Calculated properties

GGA-PBEsol run on ZrZnIn2 intermetallic in P4/mmm, No. 123 finished: unit cell volume = 77.96 Å³, number of formula units Z = 1, volume per atom = 19.49 Å³
MACE-MPA-0 (machine-learned potential) run on RhNi2Pt2 intermetallic in C2/m, No. 12 finished: unit cell volume = 136.9 Å³, number of formula units Z = 2
r2SCAN+rVV10 run on barium gallium arsenide (Ba3Ga3As5) in R-3c, No. 167 finished: unit cell volume (hexagonal axes, 198 atoms) = 5748 Å³
r2SCAN+rVV10 run on SnZnS2 in Pm finished: unit cell volume (Z = 1) = 101.9 Å³, volume per atom = 25.48 Å³
r2SCAN meta-GGA run on DyNiAl4 intermetallic in Cmcm, No. 63 finished: unit cell volume = 406.8 Å³, number of atoms in the cell = 24
r2SCAN meta-GGA run on sodium chromium titanium oxide (NaCrTiO4) in P2/m, No. 10 finished: volume of the unit cell (7 atoms) = 82.95 Å³, volume per atom = 11.85 Å³
r2SCAN meta-GGA run on ytterbium palladium phosphide (YbPdP) in I41md, No. 109 finished: unit cell volume (12 atoms) = 229.0 Å³
vdW-DF3-opt2 run on lanthanum telluride (LaTe3) in Cmcm, No. 63 finished: conventional cell volume = 510.4 Å³, number of formula units Z = 4
GGA-PBEsol run on gallium niobium oxide (GaNbO4) in I-4m2, No. 119 finished: unit-cell volume (12 atoms) = 145.9 Å³
MEAM (force field) run on Cr5Mn intermetallic in Cmmm, No. 65 finished: unit cell volume = 144.9 Å³, number of atoms in the cell = 12
SevenNet-0+D3(BJ) (machine-learned potential) run on ordered MgGe0.5Si0.5O3 in R3, No. 146 finished: volume of the unit cell (hexagonal axes, 30 atoms) = 281.1 Å³
r2SCAN meta-GGA run on NaRbSeO4 in I-4 finished: conventional cell volume = 303.5 Å³, number of formula units Z = 2